Computed values

Al1 O4 Pt1 (space group #109) by DFT-r2SCAN -> bulk modulus B0 244 GPa
L10 PdAg (space group P4/mmm) by DFT-r2SCAN -> bulk modulus B0 140 GPa
BaInSb (space group Pnma) by r2SCAN+rVV10 -> bulk modulus B0 32 GPa
Ca6AuSb2 (space group P-62m) by r2SCAN+rVV10 -> bulk modulus B0 41 GPa
Ni4 Sc3 Si2 Sn2 (space group #71) by DFT-r2SCAN -> bulk modulus B0 125 GPa
Si1 Y2 Zn1 (space group #11) by DFT-r2SCAN -> bulk modulus B0 76 GPa
SrIr3B2 (space group P6/mmm) by DFT-HSE06 -> bulk modulus B0 241 GPa
Li3 S8 Sn3 (space group #166) by r2SCAN+rVV10 -> bulk modulus B0 46 GPa
Ag2 K1 Na1 Te2 (space group #164) by MACE-MPA-0 (machine-learned potential) -> bulk modulus B0 26 GPa
C1 N1 Ta4 (space group #164) by SevenNet-l3i5 (machine-learned potential) -> bulk modulus B0 263 GPa
Fe4 Ge2 Zr1 (space group #58) by DFT-r2SCAN -> bulk modulus B0 146 GPa
zinc thioaluminate (space group #121) by DFT-r2SCAN -> bulk modulus B0 53 GPa